First-principles data

Ba₃SnO (110) [Pm3̄m]/WC (112̄0) [P6̄m2] stack; r²SCAN+rVV10; ideal work of separation (W_sep): 1.52 J/m2; shortest nearest-neighbour distance across the interface: 2.55 angstrom; contact potential difference (CPD): -3.09 eV
Fm-3m PbS(100) on I4/mmm Ba2SnO4(001), fit 2; r²SCAN+rVV10; ideal work of separation (W_sep): 0.502 J/m2; shortest nearest-neighbour distance across the interface: 2.47 angstrom; interface dipole Δ: 1.61 eV